DFT results

Crystal & Symmetry & Case & Theory & Remark & Result \\
\hline
Ruddlesden-Popper Ba$_{2}$ZrO$_{4}$ & I4/mmm, tetragonal & chlorine substitutional on oxygen, Wyckoff position 4e (0, 0, 0.16), at the chemical potential limit most favorable to the defect & r2SCAN with HSE06 band edges & further charges may be stable & defect formation energy at the valence band maximum (q = +1) -2.35 eV \\
CuAlP$_{2}$Se$_{6}$ & R3, rhombohedral & vacant phosphorus site, Wyckoff 3a (0, 0, 0.78), at the chemical potential limit that most favors the defect & r2SCAN+rVV10 with HSE06 band edges & - & defect formation energy at the valence band maximum (q = +1) 0.37 eV; defect formation energy at the valence band maximum (q = -2) 4.50 eV \\
Cd2SeS & P-4m2 & S on Cd's site, in the growth that favours it most & r2SCAN+rVV10 with HSE06 band edges & - & defect formation energy at the valence band maximum (q = +2) 1.57 eV; defect formation energy at the valence band maximum (q = +1) 1.62 eV; defect formation energy at the valence band maximum (q = 0) 2.08 eV; defect formation energy at the valence band maximum (q = -1) 3.52 eV; defect formation energy at the valence band maximum (q = -2) 5.13 eV \\
K$_{4}$ZnAs$_{2}$ & R$\bar{3}$m, rhombohedral & arsenic antisite on the zinc site, in the growth regime where the defect forms most readily & r2SCAN+rVV10 with HSE06 band edges & - & defect formation energy at the valence band maximum (q = +1) 0.18 eV; defect formation energy at the valence band maximum (q = 0) 0.56 eV; defect formation energy at the valence band maximum (q = -1) 2.11 eV \\